r2SCAN+U predicts that a (101)-oriented surface of VNbF<sub>6</sub> (P-1) (top layer a half layer of F, then F) has a filled surface-state position with respect to the VB maximum of 0.19 eV and a mean tensile surface stress (τ<sub>11</sub> + τ<sub>22</sub>)/2 of 0.1 N/m.
DFT (r2SCAN) predicts that SnIn<sub>6</sub>Ba<sub>2</sub> (P-3m1) has a plasma frequency ω<sub>p</sub> of 3.76 eV, an rms band velocity at the Fermi level of 6.23 ×10⁵ m/s, a ρ<sub>0λ</sub> product of 23.6 ×10⁻¹⁶ Ω m², a lowest plasma frequency ω<sub>p</sub> of 2.89 eV, a Drude plasma energy (maximum over directions) of 4.13 eV and a ρ<sub>0λ</sub> along the best axis of 20.0 ×10⁻¹⁶ Ω m².
DFT (r2SCAN) gives AlIn<sub>2</sub>RhSc<sub>3</sub>Ge<sub>2</sub> (Amm2) an imaginary dielectric function ε<sub>2</sub> (interband only) at 3 eV of 19 and an imaginary dielectric function ε<sub>2</sub> (interband only) at 5 eV of 9.2.
r2SCAN+U gives Co<sub>3</sub>NiLa<sub>4</sub>O<sub>12</sub> (P-1) (absolute temperature 600 K) a phonon frequency below which 50% of the heat is carried for a grain size of 100 nm of 72 1/cm and a phonon frequency below which 90% of the heat is carried for a grain size of 100 nm of 329 1/cm.
DFT (r2SCAN) predicts that Ca<sub>3</sub>NaSbO<sub>6</sub> (R-3c) has a Ca quadrupolar coupling magnitude of 2.24 MHz, a maximum calcium nuclear quadrupole resonance (NQR) frequency of 0.438 MHz, a main component V<sub>zz</sub> of the EFG tensor at Sb of 0.32 ×10²¹ V/m², an EFG asymmetry (Sb) of 0.00, a Sb quadrupolar coupling magnitude of 4.19 MHz and a maximum antimony nuclear quadrupole resonance (NQR) frequency of 1.26 MHz.
r2SCAN+rVV10 predicts that C<sub>24</sub>H<sub>21</sub>F<sub>2</sub>NO<sub>3</sub> (P1) has a m<sub>e</sub>* (17° from [100]) of 4.1 m_0, an electron mass 18° off the c-axis of 7.6 m_0 and an electron effective mass perpendicular to the ac plane of 25 m_0.
r2SCAN with spin–orbit coupling gives ZrNaRbBr<sub>6</sub> (P-31c) a magnitude of the valence-band spin splitting of 0.00 meV, a k-linear spin-splitting coefficient of the valence band of 0.00 eV Å, a conduction band spin-splitting energy of 0.00 meV and a conduction-band spin-splitting coefficient α of 0.00 eV Å.
DFT (r2SCAN) gives RhCuCa<sub>3</sub>O<sub>6</sub> (C2/c) a rate of change of the band gap with pressure of -0.6 meV/GPa, a calculated bandgap volume deformation potential α<sub>V</sub> of 0.07 eV, a calculated volume deformation potential of the minimum direct band gap of 0.37 eV, a fractional change in magnetic moment per fractional change in volume of 0.33 and a K of 117 GPa.
SevenNet-l3i5+D3(BJ) (machine-learned potential) predicts that Mg2CdHgTe4 (P3m1) (-2% biaxial strain in the (0001) plane) has a mean atomic volume of 33 Å³/atom.
r2SCAN+rVV10 predicts that a (0001)-oriented surface of Cd<sub>2</sub>YLiTe<sub>4</sub> (P-3m1) has an E<sub>vac</sub> − E<sub>VBM</sub> of 4.6 eV.
hybrid DFT (HSE06) predicts that a fluorine-on-selenium substitution in InBa<sub>2</sub>SbSe<sub>5</sub> (Cmc2<sub>1</sub>) (on the 4a site, fractional coordinates 0, 0.28, 0.03) (remark: further charges may be stable; By its imaginary polar vibration the perfect crystal would distort at 0 K, and these numbers are for the undistorted form) has a (−1/+1) charge transition level above the VBM of 1.41 eV and a (−1/+1) charge transition level below the CBM of 0.07 eV.
DFT (r2SCAN) gives Th<sub>2</sub>C (R-3m) a ρ<sub>calc</sub> of 10.57 g/cm³ and an energy of cohesion of 6.76 eV atom⁻¹.